r²SCAN predicts that Al7 Ca3 Ir4 (space group C2/m) has an E_hull of 113 meV/atom, a cohesive energy Ec of 4.99 eV per atom, a Fermi-level density of states of 0.41 per eV per atom, an unrenormalised electronic heat capacity coefficient of 13.6 mJ/(mol K²), a ρ_calc of 7.01 g/cm^3 and a DFT+SOC formation energy of -0.700 eV per atom. r²SCAN predicts that Co1 Mn2 Se4 (space group C2/m) has an E_hull of 68 meV/atom, a cohesive energy Ec of 3.66 eV per atom, a Fermi-level density of states of 0.37 per eV per atom, an unrenormalised electronic heat capacity coefficient of 6.09 mJ/(mol K²) and a ρ_calc of 6.10 g/cm^3. r2SCAN+rVV10 predicts that Al1 La2 O1 Sr1 (space group P4/mmm) has an E_hull of 42 meV/atom, a cohesive energy Ec of 4.80 eV per atom, a Fermi-level density of states of 0.40 per eV per atom, an unrenormalised electronic heat capacity coefficient of 4.70 mJ/(mol K²) and a ρ_calc of 5.27 g/cm^3. r²SCAN gives ScHfTi (space group Cmcm) an E_hull of 52 meV/atom, a cohesive energy Ec of 4.98 eV per atom, a Fermi-level density of states of 0.88 per eV per atom, an unrenormalised electronic heat capacity coefficient of 6.18 mJ/(mol K²), a ρ_calc of 7.09 g/cm^3 and a DFT+SOC formation energy of 0.039 eV per atom. r²SCAN gives Ce3CBi (space group Pm-3m) an E_hull of 5 meV/atom, a cohesive energy Ec of 4.99 eV per atom, a Fermi-level density of states of 1.44 per eV per atom, an unrenormalised electronic heat capacity coefficient of 17.00 mJ/(mol K²), a ρ_calc of 8.19 g/cm^3 and a DFT+SOC formation energy of -0.610 eV per atom. r²SCAN predicts that Ag6 Ga2 Mg3 (space group C2/m) has an E_hull of 70 meV/atom, a cohesive energy Ec of 2.61 eV per atom, a Fermi-level density of states of 0.24 per eV per atom, an unrenormalised electronic heat capacity coefficient of 6.3 mJ/(mol K²) and a ρ_calc of 7.18 g/cm^3. r²SCAN predicts that Eu2 Mg1 O6 V1 (space group C2/m) has an E_hull of 39 meV/atom, a cohesive energy Ec of 5.86 eV per atom, a Fermi-level density of states of 0.94 per eV per atom, an unrenormalised electronic heat capacity coefficient of 22.2 mJ/(mol K²) and a ρ_calc of 6.94 g/cm^3. r²SCAN gives LaScGa6 (space group P4/mmm) an E_hull of 125 meV/atom, a cohesive energy Ec of 3.60 eV per atom, a Fermi-level density of states of 0.47 per eV per atom, an unrenormalised electronic heat capacity coefficient of 8.80 mJ/(mol K²) and a ρ_calc of 6.41 g/cm^3.